r2SCAN+rVV10 run on PtPSe4 (C2/m) finished: energy of exfoliation = 21.8 meV Å⁻², E_exf = 79 meV/atom, E_exf (lower-energy stacking) = 23.3 meV Å⁻², single-layer electronic density of states at the Fermi energy = 0.48 per eV per atom, monolayer work function = 4.90 eV
r2SCAN+U+rVV10 run on Ni(NO3)2·2H2O (P2_1/c) finished: energy of exfoliation = 31.8 meV Å⁻²
r2SCAN+rVV10 run on SrEuI2F2 (P4mm) finished: energy of exfoliation = 15.6 meV Å⁻², E_exf = 46 meV/atom, work function difference ΔΦ between the two faces of the monolayer = 0.03 eV
r2SCAN+rVV10 run on Pd2S3 (Pmmn) finished: energy of exfoliation = 15.7 meV Å⁻², E_exf = 52 meV/atom, E_exf (lower-energy stacking) = 18.8 meV Å⁻², monolayer E_vac − E_VBM = 5.15 eV
r2SCAN+rVV10 run on LuScS2Cl2 (Pmm2) finished: energy of exfoliation = 14.4 meV Å⁻², E_exf = 47 meV/atom, work function difference ΔΦ between the two faces of the monolayer = 0.10 eV, overall nucleus-to-nucleus thickness of the 2D sheet = 5.60 Å
r2SCAN+rVV10 run on NaGeN (P6_3mc) finished: energy of exfoliation = 168.8 meV Å⁻²
r2SCAN+rVV10 run on LaYC (C2/m) finished: energy of exfoliation = 82.1 meV Å⁻², E_exf = 325 meV/atom, single-layer electronic density of states at the Fermi energy = 0.73 per eV per atom, monolayer work function = 3.79 eV, net magnetic moment of the monolayer = 0.12 μB per formula unit
r2SCAN+rVV10 run on ZnBrF (P21/c) finished: energy of exfoliation = 9.1 meV Å⁻², E_exf = 27 meV/atom, monolayer E_vac − E_VBM = 7.83 eV, monolayer electron affinity χ = 3.18 eV
r2SCAN+rVV10 run on TaNiSe5 (Cmcm) finished: energy of exfoliation = 20.6 meV Å⁻², E_exf = 70 meV/atom, single-layer electronic density of states at the Fermi energy = 0.17 per eV per atom, monolayer work function = 5.55 eV, overall nucleus-to-nucleus thickness of the 2D sheet = 4.00 Å
r2SCAN+rVV10 run on BiPCl (C2/m) finished: energy of exfoliation = 22.8 meV Å⁻², E_exf = 76 meV/atom, E_exf (lower-energy stacking) = 27.4 meV Å⁻²
r2SCAN+rVV10 run on LiBiO2 (P4/nmm) finished: energy of exfoliation = 25.3 meV Å⁻², E_exf = 37 meV/atom, monolayer E_vac − E_VBM = 4.51 eV, monolayer electron affinity χ = 2.89 eV
r2SCAN+rVV10 run on Au2SnS3 (Cmc2_1) finished: energy of exfoliation = 20.0 meV Å⁻², E_exf = 87 meV/atom, monolayer E_vac − E_VBM = 5.88 eV